According to DFT (PBEsol), V5AuC2 in Immm has a volume of the unit cell of 183.3 Å³ and a number of atoms in the cell of 16.
According to DFT (PBEsol), In$_4$Se$_3$ (tetraindium triselenide) in Pnnm, No. 58 has a unit cell volume (28 atoms) of 756.6 Å³.
At the DFT (PBE) level, CeTa$_2$O$_6$ in Pmma, No. 51 shows a unit cell volume (18 atoms) of 252.0 Å³ and a volume per atom of 14.00 Å³.
At the r2SCAN meta-GGA level, CeRhAsO in P4/nmm, No. 129 shows a cell volume V of 139.0 Å³ and a number of atoms in the cell of 8.
At the r2SCAN+rVV10 level, CsCl-type ErAu shows a volume of the conventional unit cell (Z = 1) of 43.50 Å³ and a volume per atom of 21.75 Å³.
According to r2SCAN+U, MgNi$_2$F$_9$ in P1, No. 1 has a unit cell volume of 133.1 Å³, a number of formula units Z of 1 and a volume per atom of 11.09 Å³.
At the r2SCAN+D3(BJ) level, WS$_2$ (tungsten(IV) sulfide) in Pmn2$_1$, No. 31 shows a volume of the conventional unit cell (Z = 4) of 220.2 Å³.
At the r2SCAN meta-GGA level, Sc2Rh3Ir in P63/mmc shows a unit cell volume of 194.5 Å³, a number of atoms in the cell of 12 and a volume per atom of 16.21 Å³.
According to r2SCAN meta-GGA, IrIn6 in P4/mmm has a volume of the conventional unit cell (Z = 1) of 168.6 Å³.
At the r2SCAN+D3(BJ) level, Sc2Se3 in P-3m1 shows a unit cell volume (5 atoms) of 121.8 Å³.
At the DFT (PBE) level, Cu$_2$MoS$_4$ (copper(I) tetrathiomolybdate) in I-42m, No. 121 shows a unit cell volume of 348.2 Å³ and a number of atoms in the cell of 14.
At the DFT (PBEsol) level, Ge2Se3S in Fmm2 shows a unit cell volume of 503.6 Å³ and a number of formula units Z of 4.
At the PET-OMAD-S+D3(BJ) (machine-learned potential) level, Cu$_2$ZrSeS$_2$ in Cm, No. 8 shows a unit cell volume of 427.0 Å³ and a number of atoms in the cell of 24.
According to GFN1-xTB (tight binding), Ge3C in P63mc has a unit cell volume (8 atoms) of 148.6 Å³.
According to MACE-MPA-0 (machine-learned potential), Al$_2$GaSb$_3$ in I-4m2, No. 119 has a volume of the unit cell of 358.3 Å³ and a number of atoms in the cell of 12.
At the r2SCAN meta-GGA level, zinc-blende InP in F-43m shows a conventional cell volume of 205.8 Å³, a number of formula units Z of 4 and a volume per atom of 25.73 Å³.
According to LAK, Na$_2$InScS$_4$ in P-3m1, No. 164 has a unit cell volume (8 atoms) of 168.9 Å³.
According to DFT (PBE), 2H-germanium has a volume of the conventional unit cell of 96.16 Å³ and a number of atoms in the cell of 4.
According to r2SCAN meta-GGA, RbLiBr$_2$ in Cmcm, No. 63 has a cell volume of 506.6 Å³ and a number of formula units Z of 4.
At the r2SCAN meta-GGA level, CuHg$_2$GaTeS$_3$ in Cm, No. 8 shows a unit-cell volume of 386.6 Å³ and a number of atoms in the cell of 16.
At the HSE06 hybrid DFT level, zinc-blende strontium monoxide shows a unit cell volume of 173.3 Å³, a number of atoms in the cell of 8 and a volume per atom of 21.66 Å³.
At the r2SCAN+rVV10 level, NbHgZn6 in Fm-3m shows a unit cell volume of 499.8 Å³ and a number of atoms in the cell of 32.
At the r2SCAN meta-GGA level, HfTiNbN$_3$ in I4mm, No. 107 shows a volume of the unit cell (12 atoms) of 128.9 Å³.
According to r2SCAN meta-GGA, MgAg$_2$SnSe$_4$ in I-42m, No. 121 has a conventional cell volume (Z = 2) of 437.9 Å³.
According to r2SCAN meta-GGA, Sc$_2$SiTe in R-3m, No. 166 has a cell volume (hexagonal axes, 12 atoms) of 278.0 Å³.
According to r2SCAN meta-GGA, Li$_5$Tc$_3$O$_{13}$ in P2$_1$, No. 4 has a unit-cell volume of 604.8 Å³ and a number of atoms in the cell of 42.
According to r2SCAN+U, ZnNiFeGaO$_5$ in Pm, No. 6 has a unit cell volume (18 atoms) of 191.9 Å³.
According to DFT (PBE), δ-tungsten mononitride in P-6m2, No. 187 has a cell volume of 20.59 Å³ and a number of atoms in the cell of 2.
According to GFN1-xTB (tight binding), Sn$_4$Ge$_3$C in P-43m, No. 215 has a conventional cell volume (8 atoms) of 192.3 Å³.
According to r2SCAN meta-GGA, TiRhCuIn in F-43m, No. 216 has a conventional cell volume of 245.3 Å³ and a number of formula units Z of 4.
At the HSE12s level, Cd$_2$Ge$_3$ in C2/m, No. 12 shows a volume of the unit cell of 211.0 Å³ and a number of formula units Z of 2.
According to r2SCAN meta-GGA, Nb$_3$Ru$_4$Ti in I4/mmm, No. 139 has a cell volume (Z = 2) of 247.2 Å³.